DFT results

According to r²SCAN+U, NH<sub>4</sub>CuCl<sub>3</sub> [P-4m2] has a DOS at the Fermi level of 0.12 per eV per atom.
According to DFT (r2SCAN), TiMo2CoP4 [P-3m1] has a DOS at the Fermi level of 0.56 per eV per atom.
At the r²SCAN+rVV10 level, ZrVS<sub>4</sub> [C2/m] shows a DOS at the Fermi level of 0.29 per eV per atom.
At the r²SCAN+U level, CrRhGeO<sub>6</sub> [P4<sub>2</sub>nm] shows a DOS at the Fermi level of 0.076 per eV per atom.
According to DFT (r2SCAN), Cm<sub>2</sub>PN<sub>4</sub> [Pnma] has a DOS at the Fermi level of 0.31 per eV per atom.
At the DFT (r2SCAN) level, Ba<sub>2</sub>Pt<sub>4</sub>In<sub>3</sub>Sn [P-4m2] shows a DOS at the Fermi level of 0.50 per eV per atom.
According to r²SCAN+rVV10, SrIn<sub>2</sub>Bi [P4/mmm] has a DOS at the Fermi level of 0.42 per eV per atom.
At the DFT (r2SCAN) level, VFeCo<sub>2</sub> [P4/mmm] shows a DOS at the Fermi level of 0.75 per eV per atom.
According to DFT (r2SCAN), Mn3Ir [P4/mmm] has a DOS at the Fermi level of 0.46 per eV per atom.
According to DFT (r2SCAN), CaSc<sub>3</sub>S<sub>4</sub> [Cmmm] has a DOS at the Fermi level of 0.48 per eV per atom.
At the DFT (r2SCAN) level, Li2ZnSn2 [I41/amd] shows a DOS at the Fermi level of 0.084 per eV per atom.
According to DFT (r2SCAN), BaIrAl2 [R3m] has a DOS at the Fermi level of 0.42 per eV per atom.
At the DFT (r2SCAN) level, Y<sub>5</sub>Ir<sub>4</sub>Si<sub>14</sub> [P2<sub>1</sub>/c] shows a DOS at the Fermi level of 0.34 per eV per atom.
At the DFT (r2SCAN) level, Mo<sub>2</sub>Ga<sub>5</sub> [P4/mbm] shows a DOS at the Fermi level of 0.47 per eV per atom.
At the DFT (r2SCAN) level, VRuRh6 [P4/mmm] shows a DOS at the Fermi level of 0.90 per eV per atom.
At the DFT (r2SCAN) level, Nb<sub>5</sub>Si<sub>3</sub>N [P6<sub>3</sub>/mcm] shows a DOS at the Fermi level of 0.35 per eV per atom.
According to DFT (r2SCAN), epsilon-Cu<sub>3</sub>Sb [Pmmn] has a DOS at the Fermi level of 0.26 per eV per atom.
At the DFT (r2SCAN) level, Y<sub>4</sub>SiAsSe<sub>2</sub> [P2/m] shows a DOS at the Fermi level of 0.22 per eV per atom.